Computed values

| formula | symmetry | method | result |
|---|---|---|---|
| Y2NiGe3 | P6/mmm | PET-OMat-S (machine-learned potential) | unit cell volume 237.6 Å³; number of formula units Z 2 |
| Yb₃Ag₂HgGe₃ | Ima2, orthorhombic | SevenNet-l3i5 (machine-learned potential) | unit cell volume (Z = 4) 791.3 Å³; volume per atom 21.98 Å³ |
| La2Zn3Hg3Si2 | C2 | HSE06 hybrid DFT | volume of the conventional unit cell 422.6 Å³; number of formula units Z 2 |
| Nb₂O₅ | I4/mmm, tetragonal | MACE-MPA-0 (machine-learned potential) | volume of the unit cell (14 atoms) 272.2 Å³ |
| BaZnGa | P6₃/mmc, hexagonal | AM05 | unit-cell volume (Z = 2) 166.8 Å³ |
| Ba2ZnN2 | I4/mmm | r2SCAN meta-GGA | conventional cell volume 224.9 Å³; number of formula units Z 2 |
| hcp Ag | P6₃/mmc, hexagonal | r²SCAN+SOC | unit-cell volume (2 atoms) 34.55 Å³ |
| ScAlN2 | P4/mmm | DFT-LDA | volume of the conventional unit cell 38.91 Å³; number of formula units Z 1; volume per atom 9.728 Å³ |
| NbSiSb | P4/nmm, tetragonal | r2SCAN meta-GGA | unit-cell volume 109.9 Å³; number of formula units Z 2 |
| Mn4N | Pm-3m | DFT (PBEsol) | volume of the unit cell 50.05 Å³; number of atoms in the cell 5 |
| Te4O9 | R-3 | HSE06+D3 | unit-cell volume (hexagonal axes, Z = 6) 1072 Å³; volume per atom 13.75 Å³ |
| galena (PbS) | Fm3̄m, cubic | r2SCAN meta-GGA | volume of the unit cell 213.1 Å³; number of formula units Z 4; volume per atom 26.64 Å³ |